First-principles data

compound	symmetry	system	theory	cleavage energy Ecl [J m-2]
trigonal CdGeI6	P312	free-standing 2D crystal, thickness of 3 layers	PBE+D3(BJ)	0.22
monoclinic WSTe	Pm	free-standing 2D crystal, thickness of 2 layers	PBE+D3(BJ)	0.58
rhombohedral ZnSiS3	R3m	free-standing 2D crystal, 1L	PBE+D3(BJ)	0.44
hexagonal indium monotelluride	P6_3/mmc	free-standing 2D crystal, thickness of 2 layers	PBE+D3(BJ)	0.30